r2SCAN gives Cs₂CeSc₂Se₆ (space group C2/m, no. 12) a non-SOC r2SCAN band gap of 1.06 eV.